First-principles data

HSE predicts that Zn3Al3Sb2AsSe3 (Cm) has an average distance between As and its 4 nearest neighbours of 2.449 Å and an average distance between Sb and its 4 nearest neighbours of 2.613 Å.